Calculated properties

r²SCAN, against HSE06's band edges run on SnAl4O7 [#31], In atom occupying a Sn lattice site finished: defect's donor level, below the conduction-band bottom = 3.55 eV, defect's acceptor level, above the valence-band top = 2.35 eV, defect's deepest level, from the nearer band edge = 2.32 eV
MACE-MPA-0 (machine-learned potential) run on Ga2In3P4Sb [#8], under +0.75% shear between [100] and [010] finished: energy relative to the unstrained cell = 0.108 meV/atom, shear stress = 0.178 GPa
r²SCAN with spin–orbit coupling run on AuPtPd4 [#123] finished: orbital moments (spins along c, Au) = 0.003 μB, orbital moments (spins along a, Au) = 0.005 μB
r2SCAN run on Tb2Ir3Ge5 [Ibam] finished: plasma frequency = 2.52 eV, rms Fermi velocity = 3.56 ×10⁵ m/s, resistivity times mean free path = 30.9 ×10⁻¹⁶ Ω m², lowest plasma frequency = 2.47 eV, highest plasma frequency = 2.61 eV, resistivity times mean free path along best axis = 29.2 ×10⁻¹⁶ Ω m²